Compound; Symmetry; observed; Theory; Result
cotunnite-type plumbous bromide (PbBr2); -; heat capacity 80.54 J/(mol K) (298 K), standard entropy 161.5 J/(mol K) (orthorhombic, 298 K); GGA-PBEsol; "lowest optical phonon at the zone centre (negative if imaginary) 16.20 cm⁻¹; mean linear thermal expansion coefficient at 300 K 27.17 10⁻⁶/K; mean Grüneisen parameter at 300 K 1.329; heat capacity at constant pressure at 300 K 76.17 J/(mol K); entropy at 298.15 K 156.66 J/(mol K)"
orthorhombic Co2MgSc2; Immm, No. 71; -; r²SCAN; "energy above hull 137 meV/atom; cohesive energy 3.94 eV/atom; states at Fermi level 0.48 per eV per atom; unenhanced Sommerfeld coefficient 5.70 mJ/(mol K²); density 4.54 g/cm³"